Calculated properties

At the r2SCAN+U+rVV10 level, VInRbBr6 (space group P-31c) shows a largest spin magnetic moment in an atom-centered sphere of 2.56 Bohr magnetons.